At the r²SCAN level, MoMnRh14 (P4/mmm) shows an energy above hull of 32 meV/atom, a cohesive energy of 5.42 eV/atom, a states at Fermi level of 1.12 per eV per atom, an unenhanced Sommerfeld coefficient of 42.2 mJ/(mol K²) and a density of 11.96 g/cm³.
According to r²SCAN, tetragonal Pd₅SiSn (P4/mmm) has an energy above hull of 0.0 meV/atom, a cohesive energy of 4.67 eV/atom, a states at Fermi level of 0.15 per eV per atom, an unenhanced Sommerfeld coefficient of 2.52 mJ/(mol K²), a density of 10.29 g/cm³ and a formation energy with spin-orbit coupling of -0.606 eV/atom.